DFT results

Crystal	Space group	Functional	Result
Y6SnSb5	C2/m	r²SCAN+rVV10	colour CIELAB (L*) 65; colour CIELAB (a*) 1; colour CIELAB (b*) -3; colour CIELAB (C*) 4
Sr$_6$In$_2$N	Fm$\bar{3}$m	r2SCAN	colour CIELAB (L*) 70; colour CIELAB (a*) 5; colour CIELAB (b*) 3; colour CIELAB (C*) 5
AuSn$_3$Te$_2$	I4/mmm	r²SCAN+rVV10	colour CIELAB (L*) 87; colour CIELAB (a*) -2; colour CIELAB (b*) -2; colour CIELAB (C*) 3
Ag$_4$Zn$_5$Ga$_2$	C2/m	r2SCAN	colour CIELAB (L*) 92; colour CIELAB (a*) 0.00; colour CIELAB (b*) 1; colour CIELAB (C*) 1
Hf$_2$TiAu	P4/mmm	r2SCAN	colour CIELAB (L*) 84; colour CIELAB (a*) 1; colour CIELAB (b*) 8; colour CIELAB (C*) 8
Rh$_3$GeBi$_2$	Cmc2$_1$	r2SCAN	colour CIELAB (L*) 77; colour CIELAB (a*) 2; colour CIELAB (b*) 1; colour CIELAB (C*) 2
Au$_4$GaSn$_5$	Immm	r2SCAN	colour CIELAB (L*) 88; colour CIELAB (a*) 1; colour CIELAB (b*) 3; colour CIELAB (C*) 3
Zr$_2$Ir$_{12}$Si$_7$	P$\bar{3}$	r2SCAN	colour CIELAB (L*) 78; colour CIELAB (a*) -1; colour CIELAB (b*) 3; colour CIELAB (C*) 3
La8Ge3AsTe4	R-3m	r²SCAN+rVV10	colour CIELAB (L*) 63; colour CIELAB (a*) -1; colour CIELAB (b*) -4; colour CIELAB (C*) 4
MoPt$_5$	Cmmm	r2SCAN	colour CIELAB (L*) 87; colour CIELAB (a*) 0.00; colour CIELAB (b*) 1; colour CIELAB (C*) 2
Hf$_2$NbC$_3$	Pnma	r2SCAN	colour CIELAB (L*) 66; colour CIELAB (a*) -3; colour CIELAB (b*) -5; colour CIELAB (C*) 5
CoNiAl$_2$	P4/mmm	r2SCAN	colour CIELAB (L*) 68; colour CIELAB (a*) 7; colour CIELAB (C*) 7
CrMn2SbN	P4/mmm	r2SCAN	colour CIELAB (L*) 78; colour CIELAB (a*) 0.00; colour CIELAB (b*) 5; colour CIELAB (C*) 5
Au$_2$InAl	P2$_1$/m	r2SCAN	colour CIELAB (L*) 88; colour CIELAB (a*) 2; colour CIELAB (b*) -2; colour CIELAB (C*) 3
Ni$_3$Al	P6$_3$/mmc	r2SCAN	colour CIELAB (L*) 84; colour CIELAB (a*) 1; colour CIELAB (b*) 5; colour CIELAB (C*) 5
Ti$_6$N	P$\bar{3}$1m	r2SCAN	colour CIELAB (L*) 80; colour CIELAB (a*) -2; colour CIELAB (b*) 2; colour CIELAB (C*) 3
CeScSi-type GdTiGe	-	r2SCAN	colour CIELAB (L*) 74; colour CIELAB (a*) -2; colour CIELAB (b*) 7; colour CIELAB (C*) 8
Ca$_2$Mg	I4/mmm	r2SCAN	colour CIELAB (L*) 86; colour CIELAB (a*) 3; colour CIELAB (b*) 13; colour CIELAB (C*) 13
Ni6PtB3	P21/m	r2SCAN	colour CIELAB (L*) 79; colour CIELAB (a*) 0.00; colour CIELAB (b*) 6; colour CIELAB (C*) 6
Mg$_3$Au$_2$In$_3$	P$\bar{6}$2m	r2SCAN	colour CIELAB (L*) 93; colour CIELAB (a*) 1; colour CIELAB (b*) 1; colour CIELAB (C*) 1
BaIn$_2$GaGe	Imm2	r2SCAN	colour CIELAB (L*) 81; colour CIELAB (a*) 1; colour CIELAB (b*) -3; colour CIELAB (C*) 3
SrRuIn$_4$	Cmcm	r2SCAN	colour CIELAB (L*) 82; colour CIELAB (a*) -1; colour CIELAB (b*) 3; colour CIELAB (C*) 3
ScHf$_2$CuAu$_2$Zn$_3$	Amm2	r2SCAN	colour CIELAB (L*) 80; colour CIELAB (a*) 1; colour CIELAB (b*) 5; colour CIELAB (C*) 5
Cu$_9$S$_5$	R$\bar{3}$m	r2SCAN	colour CIELAB (L*) 63; colour CIELAB (a*) -3; colour CIELAB (b*) 6; colour CIELAB (C*) 6